MoSeTe in Pnnm, sheet, 2 layers
functional: LDA
surface ionization potential: 5.28 eV

barium nickel sulfide BaNi<sub>2</sub>S<sub>4</sub> in P2<sub>1</sub>/m, No. 11, (001) facet, top layer a half layer of BaS, then S, from the bulk band edges
functional: r²SCAN
surface ionization potential: 4.36 eV

tetragonal Bi$_2$SnMg (110) surface in I-42d, 11.9 Å film
functional: PBEsol
surface ionization potential: 4.41 eV

copper tungsten oxide CuWO<sub>4</sub> in P-1, No. 2, (110) facet, top layer O, then WO, from the bulk band edges
functional: r²SCAN
surface ionization potential: 7.75 eV

barium tantalum oxide Ba<sub>3</sub>Ta<sub>2</sub>O<sub>8</sub> in R-3m, No. 166, (01-12) facet, top layer O, then Ba, from the bulk band edges
functional: HSE06
surface ionization potential: 6.51 eV

trigonal SmH<sub>3</sub>, (10-10) facet, top layer H, then SmH<sub>2</sub>, from the bulk band edges
functional: r²SCAN
remark: 4f levels left out
surface ionization potential: 2.70 eV

AlCuGeS<sub>4</sub> in I-4, No. 82, (001) facet, top layer 2 S, then CuAl, from the bulk band edges
functional: r²SCAN
surface ionization potential: 6.08 eV

CuAt in F-43m, No. 216, (110) facet
functional: r2SCAN+rVV10
surface ionization potential: 4.68 eV

AlCa<sub>2</sub>SbO<sub>6</sub> in P2<sub>1</sub>/c, No. 14, (001) facet, top layer 2 O, then AlSb, from the bulk band edges
functional: HSE06
surface ionization potential: 7.43 eV

barium bismuth oxide BaBi<sub>2</sub>O<sub>6</sub> in P-31m, No. 162, (11-20) facet, 8.4 Å film
functional: PBEsol
surface ionization potential: 6.96 eV

MgZn2Te3 in Cc, (010) surface, 6.6 Å film
functional: LDA
surface ionization potential: 5.44 eV

Mo<sub>2</sub>SBr<sub>2</sub> in Cmcm, No. 63, (100) facet
functional: r2SCAN+rVV10
surface ionization potential: 5.07 eV

In<sub>4</sub>AsP<sub>3</sub> in Amm2, No. 38, (001) facet, top layer a half layer of In, then AsP, from the bulk band edges
functional: HSE06
surface ionization potential: 4.97 eV

CrGaTeO<sub>6</sub> in P4<sub>2</sub>nm, No. 102, (101) facet, top layer O, then Ga, from the bulk band edges
functional: r2SCAN+U
surface ionization potential: 6.89 eV

PbLi<sub>2</sub>GeS<sub>4</sub> in I-42m, No. 121, (101) facet
functional: r²SCAN
surface ionization potential: 5.44 eV

sodium gallium arsenide Na<sub>3</sub>GaAs<sub>2</sub> in Ibam, No. 72, (010) facet
functional: r²SCAN
surface ionization potential: 3.09 eV